Calculated properties

Task: estimate the r2SCAN+U result for SrMnS2O8 (R-3, rhombohedral).
Answer: cell volume per atom 12 Å³ per atom

Task: estimate the r²SCAN result for Sm4O4Se3 (Amm2, orthorhombic).
Answer: maximum energy harvesting figure of merit 20.5 GPa

Q: What does r²SCAN give for BaRuB2O6 (R-3, rhombohedral)?
A: The antiferromagnetic-to-paramagnetic transition temperature is 41 K, the mean-field estimate of the ordering temperature is 62 K, the Curie–Weiss temperature is 55 K, the magnon bandwidth W is 24 meV, the largest spin-wave velocity is 2.2 km s⁻¹ and the smallest spin wave velocity is 0.84 km s⁻¹.

Q: What does r²SCAN give for RbEuS2O8 (C2/c, monoclinic)?
A: The effective density of states in the valence band at 300 K is 9.7e+20 cm⁻³, the VB1–VB2 splitting in the spin channel of the VBM is 0.00 eV and the energy spacing ΔE between the α- and β-spin valence-band tops is 0.05 eV.

Task: estimate the r²SCAN result for Cu2Pt7Sr3 (R-3m, rhombohedral).
Answer: unscreened Drude ħω_p 3.22 eV, lowest principal unscreened plasma frequency 2.40 eV, lowest plasmon frequency 21.52 eV, −Re(ε)/Im(ε) at a wavelength of 633 nm 0.28, percentage of solar radiation absorbed by an opaque slab 40 % and VLT (10 nm film) 23 %

Task: estimate the r2SCAN+rVV10 result for C16H12CdN6O4 (C2/c).
Answer: m_e* 12.00 mₑ

Task: estimate the phonons alone in PBEsol, at 300 K result for rock-salt holmium monoselenide (Fm-3m, cubic).
Answer: electron MFP at 300 K 3.9 nm

Task: estimate the r²SCAN result for Mg8ZnIn2 (Immm).
Answer: unscreened Drude ħω_p 5.50 eV, lowest principal unscreened plasma frequency 5.29 eV, lowest plasmon frequency 11.29 eV, −Re(ε)/Im(ε) at a wavelength of 633 nm 0.92, percentage of solar radiation absorbed by an opaque slab 23 % and VLT (10 nm film) 12 %

Task: estimate the PET-OMAD-S (machine-learned potential) result for MoTiSiGe3 (C2).
Answer: incompressibility 147 GPa

Task: estimate the r2SCAN+rVV10 result for C18H14N2O4S (P-1, triclinic).
Answer: electron mass 14° off the c-axis 1.8 mₑ, m_e* at 18° from [1−10] 3.0 mₑ and m_e* at 16° from [110] 21 mₑ

Q: What does r²SCAN give for AlZn2CuS4 (I-42m, tetragonal)?
A: The frequency of the strongest IR mode is 432 cm^-1, the IR intensity of the most intense mode is 836 km/mol, the sum of infrared (IR) band intensities is 2398 km/mol and the ω_LO,max is 468 cm^-1.

Task: estimate the an optimally tuned hybrid with spin-orbit coupling result for RhSc3O6 (R-3, rhombohedral).
Answer: theoretical VBM–CBM gap 4.0 eV

Task: estimate the r²SCAN result for Ti2Zr3Sc (P-62m, hexagonal).
Answer: Zr quadrupolar coupling magnitude 16.1 MHz, highest nuclear quadrupole resonance frequency of zirconium 4.64 MHz, principal component of the electric field gradient at the titanium site 0.60 ×10²¹ V/m², quadrupole asymmetry parameter for titanium 0.00, Ti quadrupolar coupling magnitude 3.56 MHz and highest nuclear quadrupole resonance frequency of titanium 0.762 MHz

Task: estimate the r²SCAN result for ScCo2Si2 (I4/mmm).
Answer: average energy of a set of vacancies 2.35 eV

Task: estimate the r²SCAN result for MoSnO4 (I41md, tetragonal) (evaluated at temperature T = 300 K).
Answer: lattice contribution to the thermal conductivity 27 W m-1 K-1, κ_L (isotopically pure) 28 W m-1 K-1, lattice thermal conductivity at a grain size of 100 nm 14 W m-1 K-1, thermal diffusivity due to phonons 10 mm²/s, isochoric heat capacity Cv 2.67 MJ/(m³ K) and anharmonic phonon linewidth as a percentage of phonon frequency (weighted by heat capacity) 0.87

Q: What does vdW-DF2 give for BiBr3 (P21/c) (+0.5% uniaxial strain along [010])?
A: The m_e* is 0.65 mₑ.